DFT results

Au₂ZnSiS₄ (I4̄, no. 82) by HSE06 (remark: without LO-TO splitting) -> highest phonon wavenumber at q = 0 (without LO–TO splitting) 489 cm^-1
Sr₂PtAl (R3m, no. 160), +2% uniaxial strain along [11-20], other dimensions held by MACE-MPA-0 (machine-learned potential) (remark: without LO-TO splitting) -> highest phonon wavenumber at q = 0 (without LO–TO splitting) 262 cm^-1
MnCo₃Fe₂Ni₂ (P4̄m2, no. 115) by PET-OMat-S (machine-learned potential) (remark: not the ground state; without LO-TO splitting) -> highest phonon wavenumber at q = 0 (without LO–TO splitting) 293 cm^-1
InB₃P₂Sb₂ (P4̄m2, no. 115) by HSE06 (remark: without LO-TO splitting) -> highest phonon wavenumber at q = 0 (without LO–TO splitting) 659 cm^-1
IrPtNi2Al4 (R-3m) by PET-OMat-S (machine-learned potential) (remark: without LO-TO splitting) -> highest phonon wavenumber at q = 0 (without LO–TO splitting) 324 cm^-1
ZrSn₂S₂Se₄ (P3m1, no. 156) by rVV10 (remark: without LO-TO splitting) -> highest phonon wavenumber at q = 0 (without LO–TO splitting) 307 cm^-1
In₂Te (R3̄m, no. 166), at 4 GPa by r2SCAN (remark: without LO-TO splitting) -> highest phonon wavenumber at q = 0 (without LO–TO splitting) 144 cm^-1
FeV₂O₄ (I4₁/a, no. 88) by r2SCAN+U (remark: without LO-TO splitting) -> highest phonon wavenumber at q = 0 (without LO–TO splitting) 664 cm^-1